{"compound": "β-MoMgO4", "system": "(001) surface, O (out of MgO) termination above Mo, from the bulk band edges", "method": "DFT-HSE06", "surface ionization potential [eV]": 9.26}
{"compound": "TaMgCaN3", "space_group": "P21/m, monoclinic", "system": "(001) surface, 7.7 Å film", "method": "DFT-r2SCAN", "surface ionization potential [eV]": 5.01}